1. ZrTi4Ir (C2/m), (100) surface, 8.1 Å film: DFT-r2SCAN surface energy γ 2.44 J m⁻²
2. Cs<sub>2</sub>Cu<sub>2</sub>MgBr<sub>6</sub> (C2/m): r2SCAN+rVV10 energy separation between the two highest valence bands 0.00 eV
3. CdRh<sub>2</sub>In (Fm-3m): DFT-PBEsol min. optical phonon freq. at Γ (imag. as negative) 154.8 cm^-1
4. Rb<sub>2</sub>Al<sub>2</sub>P<sub>2</sub>O (C2/m): DFT-r2SCAN mean Bader charge on rubidium atoms 0.78 e, mean Bader charge on aluminum atoms 2.29 e, mean Bader charge on phosphorus atoms -2.21 e, mean Bader charge on oxygen atoms -1.73 e
5. LaPdBi (F-43m): MS2 C<sub>33</sub> 143 GPa, C<sub>44</sub> 32.0 GPa, C<sub>66</sub> 32.0 GPa
6. Cs<sub>3</sub>Sn<sub>2</sub>Br<sub>5</sub>Cl<sub>2</sub> (I4/mmm): r2SCAN+rVV10 average volume of cesium atoms by Bader partitioning 41.9 Å^3, average volume of tin atoms by Bader partitioning 21.6 Å^3, average volume of bromine atoms by Bader partitioning 40.2 Å^3, average volume of chlorine atoms by Bader partitioning 40.4 Å^3
7. AgPdSe<sub>4</sub> (P2/c): DFT-r2SCAN volume-normalised absorption cross-section of a small spherical particle in water over 400–700 nm 14 μm²/μm³, volume-normalised absorption cross-section of a small spherical particle in water over 700–1350 nm 6.2 μm²/μm³
8. Nb(110) deposited on YInO<sub>3</sub>(11-20): r2SCAN+rVV10 with HSE06 band edges (remark: this method failed a lab check: a barrier's change between two metals on one substrate) n-type Schottky barrier height 0.23 eV, p-type Schottky barrier height 3.34 eV
9. protactinium dicarbide (101) (I4/mmm), Pa termination above C: DFT-r2SCAN work function φ 3.31 eV
10. Hf6Zn23Si (Fm-3m): DFT-r2SCAN (remark: metallic, and in good metals electrons carry most of the heat) ratio of bulk to shear moduli (K/G) 1.80, longitudinal speed of sound 4.65 km s⁻¹, v<sub>t</sub> 2.63 km s⁻¹, Debye sound velocity v<sub>D</sub> 2.92 km s⁻¹, Debye characteristic temperature 352 K, minimal lattice thermal conductivity (k<sub>min</sub>) 0.90 W/(m·K)
11. InF<sub>2</sub> (C2/c), at 300 K: DFT-r2SCAN cutoff frequency for 50% of the phonon heat transport in 100 nm grains 48 cm^-1, cutoff frequency for 90% of the phonon heat transport in 100 nm grains 409 cm^-1
12. sodalite-type Sr<sub>4</sub>Al<sub>6</sub>O<sub>12</sub>Te: DFT-r2SCAN energy above the ground-state hull 0.0 meV per atom, cohesive energy E<sub>c</sub> 6.06 eV per atom, mass density 3.33 g/cm³, SOC-corrected formation energy -3.225 eV per atom
13. ScSb<sub>3</sub>Se<sub>4</sub>TeS (Pm), at 1.5 GPa: MACE-MPA-0+D3(BJ) (machine-learned potential) volume per atom 25.3 Å³/atom
14. BaCa<sub>2</sub>ZnF<sub>8</sub> (P-1): DFT-r2SCAN EFG tensor eigenvalue V<sub>zz</sub> for Ba -15.6 ×10²¹ V/m², barium electric field gradient (EFG) asymmetry parameter 0.48, size of the Ba NMR quadrupolar coupling C<sub>Q</sub> 89.2 MHz, max. NQR freq. (Ba) 46.3 MHz, EFG tensor eigenvalue V<sub>zz</sub> for Ca 2.30 ×10²¹ V/m², calcium electric field gradient (EFG) asymmetry parameter 0.12
15. magnesium ditantalate (P4<sub>2</sub>/mnm), -1.6% uniaxial strain along [110]: DFT-HSE06 cell length a 4.683 Å, length of lattice vector c 9.234 Å, mass density 7.908 g/cm³, average nearest-neighbor distance 1.984 Å, minimum first-shell distance around Mg 2.036 Å, maximum first-shell Mg–neighbour separation r<sub>max</sub> 2.120 Å [lab value: unstrained MgTa2O6 (tetragonal, FeTa2O6 type, P42/mnm): a = 4.71, c = 9.2 Å]
16. MgS–ZnSe<sub>1−x</sub>Te<sub>x</sub> (x = 0.125) heterointerface, pseudomorphic on GaAs(001): HSE06 + SOC conduction band offset of the second layer with respect to the first layer -0.546 eV, valence band offset of the first layer with respect to the second layer -1.917 eV, calculated band gap of the first layer 4.534 eV, calculated band gap of the second layer 2.072 eV
17. Ti<sub>2</sub>Pt<sub>3</sub> (Cmcm): DFT-r2SCAN volume per atom 15.6 Å³/atom
18. SrSmCuSe<sub>3</sub> (Cmcm): r2SCAN+rVV10 hole effective mass along the a axis 0.69 m₀, m<sub>h</sub>* along c 0.80 m₀, effective mass of holes in the b direction 1.7 m₀
19. Ta2Mo2S7Se (P3m1): r2SCAN+rVV10 (remark: without LO-TO splitting) top zone-centre optical mode 395 cm^-1
20. B2 ScIr (Pm-3m), (110) surface: DFT-r2SCAN surface energy γ 2.09 J m⁻²
21. Ca4La2Sb3O2 (I4/mmm): r2SCAN+rVV10 Ca 3d projected DOS at the Fermi level (states/eV per Ca atom) 0.061, La 5d projected DOS at the Fermi level (states/eV per La atom) 1.07, La 4f projected DOS at the Fermi level (states/eV per La atom) 0.11, Sb 5s projected DOS at the Fermi level (states/eV per Sb atom) 0.002, Sb 5p projected DOS at the Fermi level (states/eV per Sb atom) 0.038, O 2p projected DOS at the Fermi level (states/eV per O atom) 0.041
22. Sc<sub>3</sub>Mn<sub>2</sub>Pd (P4/mmm), on the lattice of Ti3Mn2Pd: DFT-PBEsol average DOS within approximately ±0.2 eV of the Fermi level 0.932 states/eV per atom, spin polarisation near the Fermi level -70.08 %, highest spin moment of any atom 1.285 μ_B
23. Rb<sub>3</sub>CaSn<sub>2</sub>Br<sub>9</sub> (P-3m1): DFT-HSE06 calculated energy band gap 2.59 eV
24. NaPtGa<sub>2</sub> (Pnma): r2SCAN+rVV10 heat of formation -0.51 eV per atom
25. Ti<sub>4</sub>ZnC<sub>2</sub>Sb (P-6m2): BLYP average DOS within approximately ±0.2 eV of the Fermi level 0.553 states/eV per atom
26. monoclinic MoO<sub>2</sub>(10-1) on a Lu(10-10) substrate: r2SCAN+rVV10 work of interfacial separation 4.27 J m⁻², shortest nearest-neighbour distance across the interface 2.08 Å, contact potential V<sub>c</sub> 1.25 eV
27. RaMg2S3 (Immm): DFT-r2SCAN electron effective mass for density of states calculations 0.46 m₀, conduction band effective density of states N<sub>c</sub> at 300 K 7.9e+18 cm⁻³, spacing of the two lowest CBs 0.81 eV, hole eff. mass 0.61 m₀, valence-band density-of-states effective mass 0.67 m₀, effective valence band density of states (300 K) 1.4e+19 cm⁻³
28. Rb<sub>3</sub>Mo<sub>2</sub>Br<sub>9</sub> (P6<sub>3</sub>/mmc): r2SCAN+U+rVV10 with independent particles and r2SCAN+U+rVV10's gap, where absorption reaches 1 per μm (remark: 0.31 eV above the gap) photon energy at α = 1 × 10⁴ cm⁻¹ 3.32 eV
29. K3Bi2ScSe6 (C2/m): r2SCAN+rVV10 heat of formation -1.25 eV per atom
30. ZnMnGeO<sub>4</sub> (Pnma): r2SCAN+U and PBEsol+U static relative permittivity 10.8
31. Ca<sub>5</sub>Cu<sub>2</sub>Ag (I4/mcm): DFT-r2SCAN Cu 3d electron count per atom (filled states) 9.9, occupied Cu 3d band centre relative to E<sub>F</sub> -3.04 eV, Ag 4d electron count per atom (filled states) 9.9, occupied Ag 4d band centre relative to E<sub>F</sub> -4.90 eV
32. NiCu (Pmmn), (010) surface, ending in NiCu over NiCu: DFT-r2SCAN work function φ 4.60 eV